{"compound": "In2SnSTe2", "space_group": "P3m1", "method": "LDA", "conventional cell volume (6 atoms) [Å³]": 160.4, "volume per atom [Å³]": 26.73}
{"compound": "SnGe4Si", "space_group": "C2", "method": "GFN1-xTB (tight binding)", "conventional cell volume (24 atoms) [Å³]": 537.8}